r²SCAN+rVV10 predicts that P-6m2 TaN(11-20) on Fm-3m CoSi2(111) has a W_sep of 3.13 J m⁻², a minimum distance across the interface d_min of 1.83 Å and a ΔΦ (TaN relative to CoSi2) of -0.60 eV. r²SCAN predicts that the (010) surface of M'-LuTaO4 (P2/c) (ending in 2 O over Lu, from the bulk band edges) has an E_vac − E_CBM of 3.4 eV. r²SCAN predicts that BaSrRhO3 (C2/m) has a vibrational contribution to the free energy at 50 K of 46 meV atom⁻¹, a vibrational contribution to the free energy at 100 K of 43 meV atom⁻¹, a vibrational contribution to the free energy at 200 K of 29 meV atom⁻¹, a vibrational contribution to the free energy at 298 K of 5 meV atom⁻¹, a vibrational contribution to the free energy at 600 K of -107 meV atom⁻¹ and a vibrational contribution to the free energy at 1000 K of -314 meV atom⁻¹. r²SCAN+rVV10 gives C21H15NS (P-1, #2) a minimum carbon–hydrogen bond distance d_min of 1.08 Å, a minimum carbon–nitrogen bond distance d_min of 1.30 Å, a shortest C–C distance of 1.36 Å and a minimum carbon–sulfur bond distance d_min of 1.73 Å. r²SCAN gives Ba2GeN2 (Cmce) a shear modulus G of 20.1 GPa, an E-modulus of 53.1 GPa, a Poisson's ratio of 0.32, a mass density of 5.56 g/cm3, an inverse volume compressibility of 49.8 GPa and an A^U of 0.58. HSE06 + SOC predicts that the lanthanum copper magnesium selenide LaCuMgSe3 (P21/m, #11) has an intrinsic thermopower along the second most conductive direction at 900 K of -795 μV K⁻¹ and a 900 K undoped thermopower along the axis of third-highest σ of -699 μV K⁻¹. HSE predicts that a carbon dopant on a boron site in zinc blende boron nitride has a metastable (+1/0) charge transition level above the VBM of 5.28 eV, a metastable (+1/0) charge transition level below the CBM of 0.52 eV, a metastable (0/-1) charge transition level above the VBM of 5.02 eV and a metastable (0/-1) charge transition level below the CBM of 0.77 eV. GGA-PBEsol gives Ca2Zr3O8 (C2/m) (remark: doubtful) a harmonic mean of the directional hole effective masses of 1.952 m0. r²SCAN predicts that Pb3In2O5Se (P4/mmm, #123) has a lowest q = 0 optical phonon frequency ν_opt (minus sign if imaginary) of -153.5 1/cm. r²SCAN gives Ba3(VO)2(PO4)4 (P-1) (remark: without LO-TO splitting) a maximum zone-center phonon frequency (no LO-TO splitting) of 1153 1/cm. r²SCAN+U predicts that ScTiV2O6 (R3) has an abs(C_Q) for Ti of 6.28 MHz and a highest ν_NQR(Ti) of 1.35 MHz. r²SCAN+rVV10 predicts that F-43m CdSe(110) covered by F-43m CdS(110) has a valence-band edge of CdS above that of CdSe of -0.52 eV. r²SCAN+U predicts that the nickel manganese oxide NiMn2O6 (P-31m, #162) (300 K) has a phonon frequency at which cumulative κ_lat reaches 50% of the total of 107 1/cm and a phonon frequency at which cumulative κ_lat reaches 90% of the total of 237 1/cm. r²SCAN predicts that Ca2Ni3IrGe4 (P-4m2) has a partial DOS of Ca 3d states at E_F per eV and Ca atom of 0.28, a partial DOS of Ni 3d states at E_F per eV and Ni atom of 0.41, a partial DOS of Ir 5d states at E_F per eV and Ir atom of 0.45, a partial DOS of Ge 4s states at E_F per eV and Ge atom of 0.022 and a partial DOS of Ge 4p states at E_F per eV and Ge atom of 0.31. r²SCAN+rVV10 predicts that the strontium yttrium sulfide Sr3YS4 (Cmmm, #65) has a C44 of 30.9 GPa, a C55 of 69.5 GPa and a C66 of 31.6 GPa. r²SCAN+DMFT at 600 K with a fixed double counting, paramagnetic gives intermetallic Fe3Co4Ga (P4/mmm, #123) a charge gap of the paramagnetic DMFT solution of 0.0 eV, a largest unscreened (instantaneous) local moment along one axis within DMFT of 2.72 Bohr magnetons and a DMFT long-time local moment along one axis in the paramagnetic state, maximum over sites of 2.48 Bohr magnetons. GGA-PBEsol gives Hf3Zr2C2 (P3m1) a heat of formation of -0.6 eV atom⁻¹. HSE gives the calcium magnesium titanium oxide CaMgTi4O10 (Amm2, #38) (uniaxially strained by +1% along [001], zero transverse strain) a mean distance to the closest neighbouring atom of 1.835 Å, a shortest O nearest-neighbour distance of 1.653 Å and a maximum distance from O to its first-shell neighbors of 2.149 Å. HSE gives the lanthanum silver fluoride LaAg3F6 (P21/c, #14) a calculated band gap of 3.2 eV. r²SCAN predicts that Cd on an AlSb(110) substrate has an areal energy density of the interface of 0.51 J m⁻². r²SCAN+rVV10 gives Ta4TeS7 (P3m1, #156) an exfoliation energy of 21.7 meV/Å^2. r²SCAN predicts that pyroxene-type BiGaO3 has a thermal expansion contribution to the band gap temperature coefficient at 300 K of 0.01 meV/K, a band gap shift due to zero-point lattice expansion of -1 meV and a band gap shift at 300 K due to zero-point and thermal lattice expansion of 2 meV. PET-MAD-S 1.6 (machine-learned potential) gives ScInB2N4 (P4/mmm, #123) a lowest q = 0 optical phonon frequency ν_opt (minus sign if imaginary) of -716.5 1/cm. vdW-DF-C09 gives hafnium zirconate (I-4m2, #119) a cell volume per atom of 14 Å³ per atom. optB88-vdW predicts that the (101) facet of intermetallic TiNb2Ga2 (P4/mbm, #127) (slab thickness = 12.4 Å) has a calculated band gap of 0.0 eV. GGA-PBEsol predicts that the calcium silver selenide CaAg2Se2 (P-3m1, #164) has a B_0 of 61 GPa. GGA-PBEsol predicts that cobalt metal (P4132, #213) (-3% biaxial strain parallel to (110)) has a mass density of 9.529 g/cm3, a mean distance to the closest neighbouring atom of 2.290 Å, a shortest Co nearest-neighbour distance of 2.208 Å, a maximum distance from Co to its first-shell neighbors of 2.633 Å and a (110) out-of-plane strain of 2.965 %. As measured, unstrained Co (α) has a density of 8.9 g/cm³ (293 K). r²SCAN+rVV10 with HSE06 band edges gives a nitrogen dopant on an oxygen site in leiteite zinc metaarsenite (site multiplicity 4, Wyckoff letter e, coordinates 0.39 0.63 0.08) a (+1/0) charge transition level above the VBM of 0.26 eV, a (+1/0) charge transition level below the CBM of 4.59 eV, a (0/-1) charge transition level above the VBM of 1.72 eV and a (0/-1) charge transition level below the CBM of 3.12 eV. r²SCAN+U shifted to the HSE06 gap predicts that CaLaCoFeO6 (Pc, #7) has a refractive index at 589 nm in a direction 22° from the a axis of 2.63, a refractive index at 589 nm for light polarized along b of 2.69 and a refractive index at 589 nm at 57° to the c axis of 2.71. r²SCAN+rVV10 with HSE06 band edges gives F-43m SiC(110) covered by P-3m1 TiS2(0001) a valence-band edge of TiS2 above that of SiC of 1.84 eV and a conduction-band edge of TiS2 above that of SiC of 0.226 eV. r²SCAN+U predicts that InV(PO4)2 (C2/m, #12) has a C44 of 63.5 GPa, a C55 of 78.6 GPa, a C66 of 55.0 GPa, a C15 of 12.2 GPa, a C25 of 9.8 GPa and a C35 of 3.9 GPa. r²SCAN gives the (103) surface of NaAgIn2S4 (Imma) (remark: perhaps lowered by a distortion) a surface energy of 0.5 J m⁻².